At the r2SCAN+rVV10 level, C15H19ClN2OS (space group P-1) shows a first-neighbor distance r(C–Cl) of 1.74 Å.

According to r2SCAN+rVV10, ordered Cs0.5Li0.5ZnBr3 (space group C2/c) has a first-neighbor distance r(Zn–Br) of 2.33 Å, a first-neighbor distance r(Li–Br) of 2.48 Å and a first-neighbor distance r(Cs–Br) of 3.67 Å.

According to DFT (r2SCAN), MnPd4Au2 (space group P1) has a first-neighbor distance r(Mn–Pd) of 2.72 Å, a Pd–Pd nearest-neighbor distance of 2.75 Å and a first-neighbor distance r(Pd–Au) of 2.77 Å.

At the DFT (r2SCAN) level, Zr2InC MAX phase (space group P63/mmc) shows a first-neighbor distance r(Zr–C) of 2.30 Å and a first-neighbor distance r(Zr–In) of 3.18 Å.

According to DFT (r2SCAN), Sr2PtZn7 (space group P-4m2) has a first-neighbor distance r(Pt–Zn) of 2.55 Å, a Zn–Zn nearest-neighbor distance of 2.55 Å and a first-neighbor distance r(Sr–Zn) of 3.29 Å.

According to r2SCAN+rVV10, Na3Pr2NdSe6 (space group C2/m) has a first-neighbor distance r(Nd–Se) of 2.96 Å, a first-neighbor distance r(Pr–Se) of 2.98 Å and a first-neighbor distance r(Na–Se) of 3.03 Å.

According to r2SCAN+rVV10, Er(OH)2Cl (space group P2_1/m) has a first-neighbor distance r(O–H) of 0.97 Å, a first-neighbor distance r(Er–O) of 2.29 Å and a first-neighbor distance r(H–Cl) of 2.45 Å.

At the r2SCAN+rVV10 level, LuTe3 (space group Cmcm) shows a Te–Te nearest-neighbor distance of 3.03 Å and a first-neighbor distance r(Lu–Te) of 3.11 Å.

At the r2SCAN+U level, Tl2HgUI6 (space group P1) shows a first-neighbor distance r(U–I) of 3.00 Å and a first-neighbor distance r(Tl–Hg) of 3.30 Å.

At the DFT (r2SCAN) level, KY(TeO3)2 (space group Pnma) shows a first-neighbor distance r(Te–O) of 1.86 Å, a first-neighbor distance r(Y–O) of 2.25 Å and a first-neighbor distance r(K–O) of 2.81 Å.

At the DFT (r2SCAN) level, AgCrSe2 (space group R3m) shows a first-neighbor distance r(Cr–Se) of 2.55 Å and a first-neighbor distance r(Ag–Se) of 2.88 Å.

At the r2SCAN+rVV10 level, CaGa2Br4 (space group C2/m) shows a first-neighbor distance r(Ca–Br) of 2.88 Å and a first-neighbor distance r(Ga–Br) of 2.92 Å.

At the DFT (r2SCAN) level, ThCoSb (space group F-43m) shows a first-neighbor distance r(Co–Sb) of 2.81 Å and a first-neighbor distance r(Th–Co) of 2.81 Å.

At the DFT (r2SCAN) level, Ba2Au6GeSi (space group C2/m) shows a first-neighbor distance r(Au–Si) of 2.44 Å, a first-neighbor distance r(Au–Ge) of 2.60 Å and a first-neighbor distance r(Ba–Au) of 3.55 Å.

According to DFT (r2SCAN), RhAs2O6 (space group C2/m) has a first-neighbor distance r(As–O) of 1.81 Å and a first-neighbor distance r(Rh–O) of 2.10 Å.

According to DFT (r2SCAN), CoRu2Ir3 (space group P2_1/m) has a first-neighbor distance r(Ru–Ir) of 2.62 Å and a first-neighbor distance r(Co–Ir) of 2.64 Å.

According to DFT (r2SCAN), LaMg6In2 (space group P4/mmm) has an In–In nearest-neighbor distance of 2.77 Å, a first-neighbor distance r(Mg–In) of 2.88 Å, a Mg–Mg nearest-neighbor distance of 3.17 Å and a first-neighbor distance r(La–In) of 3.54 Å.

According to r2SCAN+U+rVV10, MgNi3F8 (space group R-3m) has a first-neighbor distance r(Mg–F) of 2.00 Å and a first-neighbor distance r(Ni–F) of 2.02 Å.

At the DFT (r2SCAN) level, Rh2SbAs (space group P21/m) shows a first-neighbor distance r(Rh–As) of 2.43 Å and a first-neighbor distance r(Rh–Sb) of 2.60 Å.

According to r2SCAN+rVV10, K6MgBr8 (space group Fm-3m) has a first-neighbor distance r(Mg–Br) of 2.73 Å and a first-neighbor distance r(K–Br) of 3.23 Å.

According to r2SCAN+rVV10, Tl2GeAs2S6 (space group P-3) has a first-neighbor distance r(As–S) of 2.25 Å, a first-neighbor distance r(Ge–S) of 2.43 Å and a first-neighbor distance r(Tl–S) of 3.20 Å.

According to DFT (r2SCAN), Hf2CuGa3 (space group Cm) has a first-neighbor distance r(Cu–Ga) of 2.37 Å, a Ga–Ga nearest-neighbor distance of 2.49 Å and a first-neighbor distance r(Hf–Ga) of 2.82 Å.

At the DFT (r2SCAN) level, Ag2CuHF6 (space group Pmn21) shows a first-neighbor distance r(H–F) of 1.01 Å, a first-neighbor distance r(Cu–F) of 1.86 Å and a first-neighbor distance r(Ag–F) of 2.21 Å.

At the DFT (r2SCAN) level, IrAu3Zn6 (space group P21/m) shows a first-neighbor distance r(Ir–Zn) of 2.56 Å, a Zn–Zn nearest-neighbor distance of 2.62 Å and a first-neighbor distance r(Au–Zn) of 2.66 Å.

At the r2SCAN+U level, NiCo3F8 (space group P1) shows a first-neighbor distance r(Co–F) of 1.90 Å and a first-neighbor distance r(Ni–F) of 1.90 Å.

At the DFT (r2SCAN) level, Ag2CuPO4 (space group P1) shows a first-neighbor distance r(P–O) of 1.54 Å, a first-neighbor distance r(Cu–O) of 1.88 Å and a first-neighbor distance r(Ag–O) of 2.31 Å.

According to DFT (r2SCAN), hilgardite-type Eu2B5O9Cl has a first-neighbor distance r(B–O) of 1.35 Å, a first-neighbor distance r(Eu–O) of 2.51 Å and a first-neighbor distance r(Eu–Cl) of 2.95 Å.

At the DFT (r2SCAN) level, Ca2PdP3 (space group Fmmm) shows a P–P nearest-neighbor distance of 2.18 Å, a first-neighbor distance r(Pd–P) of 2.33 Å and a first-neighbor distance r(Ca–P) of 2.80 Å.

According to DFT (r2SCAN), Y2Sc3S6 (space group C2/m) has a first-neighbor distance r(Sc–S) of 2.59 Å and a first-neighbor distance r(Y–S) of 2.71 Å.

According to r2SCAN+U, Ba3Sn2MoO9 (space group C2/m) has a first-neighbor distance r(Mo–O) of 2.02 Å, a first-neighbor distance r(Sn–O) of 2.05 Å and a first-neighbor distance r(Ba–O) of 2.85 Å.

According to DFT (r2SCAN), Sr3Ag2Ge3 (space group Cmcm) has a Ge–Ge nearest-neighbor distance of 2.42 Å, a first-neighbor distance r(Ag–Ge) of 2.67 Å, a first-neighbor distance r(Sr–Ge) of 3.28 Å and a first-neighbor distance r(Sr–Ag) of 3.29 Å.

According to r2SCAN+U, Ca3Mn2Ir2O12 (space group P1) has a first-neighbor distance r(Ir–O) of 1.90 Å, a first-neighbor distance r(Mn–O) of 1.90 Å and a first-neighbor distance r(Ca–O) of 2.28 Å.